Crystal  Theory  Remark  p-type Schottky barrier [eV]
crystalline CrRu/HfO2 interface, with 4.5 interfacial O atoms per nm²  r²SCAN with HSE06 band edges  a learned potential made the glass; doubtful  3.363